Simulation summary

Calculations on Al5C3N (P63/mmc, hexagonal) with r²SCAN yield a powder d of 0.00 pm/V and a largest d with pump and harmonic polarised alike of 0.00 pm/V.
With r²SCAN, we obtain for KLaSiS4 (P21, monoclinic) a powder d of 1.14 pm/V, a largest d with pump and harmonic polarised alike of 1.54 pm/V and a Miller ratio of 0.029 pm/V.
Calculations on ZnO (P3m1) with r²SCAN yield a powder d of 14.0 pm/V, a largest d with pump and harmonic polarised alike of 24.0 pm/V and a Miller ratio of 0.339 pm/V.
With r²SCAN+rVV10, we obtain for SbSBr (Pnma) a powder d of 0.00 pm/V and a largest d with pump and harmonic polarised alike of 0.00 pm/V.
With r²SCAN, we obtain for delta-Mg(BH4)2 a powder d of 0.32 pm/V, a largest d with pump and harmonic polarised alike of 0.53 pm/V and a Miller ratio of 0.076 pm/V.
With r²SCAN, we obtain for HgP2 (Pna21) a powder d of 23.5 pm/V, a largest d with pump and harmonic polarised alike of 40.3 pm/V and a Miller ratio of 0.019 pm/V.
With r²SCAN, we obtain for AgHg2AlS4 (I-42m, tetragonal) a powder d of 32.3 pm/V, a largest d with pump and harmonic polarised alike of 44.2 pm/V and a Miller ratio of 0.152 pm/V.
Calculations on B3AsO6 (C2) with r²SCAN yield a powder d of 1.15 pm/V, a largest d with pump and harmonic polarised alike of 1.59 pm/V and a Miller ratio of 0.133 pm/V.
With r²SCAN, we obtain for Li6O(PO4)Cl (F-43m, cubic) a powder d of 0.27 pm/V, a largest d with pump and harmonic polarised alike of 0.37 pm/V, a refractive index of 1.61 and a Miller ratio of 0.066 pm/V.
Calculations on Sr2ZnAs2 (Cmc21) with r²SCAN yield a powder d of 17.4 pm/V, a largest d with pump and harmonic polarised alike of 37.2 pm/V and a Miller ratio of 0.033 pm/V.
With r²SCAN, we obtain for Ga2SiS (I-42d) a powder d of 60.2 pm/V, a largest d with pump and harmonic polarised alike of 82.2 pm/V and a Miller ratio of 0.077 pm/V.
With r²SCAN, we obtain for MgZnS2 (R3m, rhombohedral) a powder d of 4.39 pm/V, a largest d with pump and harmonic polarised alike of 6.54 pm/V and a Miller ratio of 0.098 pm/V.
With r²SCAN, we obtain for CaP2N4 (Cc, monoclinic) a powder d of 3.61 pm/V, a largest d with pump and harmonic polarised alike of 5.10 pm/V and a Miller ratio of 0.114 pm/V.
With r²SCAN, we obtain for Ti2Pt2InSb (I-42d, tetragonal) a powder d of 36.6 pm/V, a largest d with pump and harmonic polarised alike of 50.0 pm/V and a Miller ratio of 0.006 pm/V.
Calculations on Li2CdSnS4 (Pmn21) with r²SCAN yield a powder d of 5.78 pm/V, a largest d with pump and harmonic polarised alike of 11.7 pm/V and a Miller ratio of 0.126 pm/V.
Calculations on BaGe6N8 (Imm2, orthorhombic) with r²SCAN yield a powder d of 3.96 pm/V, a largest d with pump and harmonic polarised alike of 8.92 pm/V and a Miller ratio of 0.056 pm/V.
Calculations on TiO(IO3)2 (Cmc21, orthorhombic) with r²SCAN yield a powder d of 9.50 pm/V, a largest d with pump and harmonic polarised alike of 21.0 pm/V and a Miller ratio of 0.207 pm/V.
With r²SCAN, we obtain for Mg3HgS4 (P-43m, cubic) a powder d of 6.58 pm/V, a largest d with pump and harmonic polarised alike of 8.99 pm/V, a refractive index of 2.15 and a Miller ratio of 0.139 pm/V.
With r²SCAN, we obtain for La3WO6(BO3) (P63, hexagonal) a powder d of 0.50 pm/V, a largest d with pump and harmonic polarised alike of 0.76 pm/V and a Miller ratio of 0.015 pm/V.
Calculations on Ca2ZnSb2 (Cmc21) with r²SCAN yield a powder d of 62.1 pm/V, a largest d with pump and harmonic polarised alike of 123 pm/V and a Miller ratio of 0.060 pm/V.
Calculations on B2O3-II with r²SCAN yield a powder d of 0.67 pm/V, a largest d with pump and harmonic polarised alike of 0.99 pm/V and a Miller ratio of 0.098 pm/V.
Calculations on BrCl (Cmcm) with r²SCAN+rVV10 yield a powder d of 0.00 pm/V and a largest d with pump and harmonic polarised alike of 0.00 pm/V.
With r²SCAN, we obtain for RbLiCrO4 (P31c, trigonal) a powder d of 1.46 pm/V, a largest d with pump and harmonic polarised alike of 2.72 pm/V and a Miller ratio of 0.302 pm/V.
Calculations on 4H-PbI2 (P63mc, hexagonal) with r²SCAN yield a powder d of 1.81 pm/V, a largest d with pump and harmonic polarised alike of 2.35 pm/V and a Miller ratio of 0.019 pm/V.